Crystal	Space group	Case	Functional	Electron work function [eV]	experiment
Al13Fe3(02-21) slab	R3c	terminated by Al over FeAl2, Al and Fe	r²SCAN	4.20	-
Cu4MnS5(100) slab	I-4	film 16.2 angstroms in thickness	vdW-DF2	5.71	-
AgIr2Mg3	-	(110) film, thickness ≈ 11 Å, indices referred to the ordered cell, Cu substituted for the outermost Ag	HSE	4.27	-
Ag5RhY6(132) slab	Cmmm	-	r²SCAN	3.30	-
Hg2GdCa(331) slab	Fm-3m	-	r2SCAN+rVV10	3.25	-
ReMoSe4	Pmmn	sheet, 1L	r2SCAN+SOC	4.46	-
Zn2Pd8As(001) slab	Immm	film 13.2 angstroms in thickness	GGA-PBEsol	5.05	-
fcc Ir	Fm-3m	(311) surface, 3.5 Å film	r2SCAN+SOC	5.22	Ir (Fm-3m): work function 5.46 eV
Sr2IrN2	I4/mmm	(110) surface, ending in Sr2IrN2 over Sr2IrN2	r²SCAN	2.64	-
InLa2(001) slab	Pnma	film 9.8 angstroms in thickness	r²SCAN	3.25	-
PrGeSi(001) slab	Imma	-	r²SCAN	4.42	-
Al2NiMn(101) slab	P4/mmm	-	r²SCAN	4.28	-
NdMn4Si2	P42/mnm	(211) surface	r²SCAN	3.91	-
TlRuTeO6(11-20) slab	P312	film 10.5 angstroms in thickness	HSE	6.15	-
NiLuSi2(111) slab	Cmcm	treated as non-magnetic	r²SCAN	4.04	-
NbAs(001) slab	I4_1md	terminated by As over Nb	r²SCAN	5.34	-